Calculated properties

According to r2SCAN, rhombohedral Fe9 La1 Ta2 (space group R-3m) has a mean net atomic charge of La from Bader analysis of 1.26 e, a mean net atomic charge of Ta from Bader analysis of 0.86 e and a mean net atomic charge of Fe from Bader analysis of -0.33 e. According to r2SCAN, hexagonal Al1 Au1 C2 Mn4 (space group P-6m2) has a mean net atomic charge of Mn from Bader analysis of 0.78 e, a mean net atomic charge of Au from Bader analysis of -0.64 e, a mean net atomic charge of Al from Bader analysis of 0.30 e and a mean net atomic charge of C from Bader analysis of -1.38 e. According to r2SCAN, La2ZnSi (space group P21/m) has a mean net atomic charge of La from Bader analysis of 1.21 e, a mean net atomic charge of Zn from Bader analysis of -0.92 e and a mean net atomic charge of Si from Bader analysis of -1.51 e. According to r2SCAN+U, triclinic Mg1 O12 W4 (space group P1) has a mean net atomic charge of Mg from Bader analysis of 1.78 e, a mean net atomic charge of W from Bader analysis of 3.09 e and a mean net atomic charge of O from Bader analysis of -1.18 e.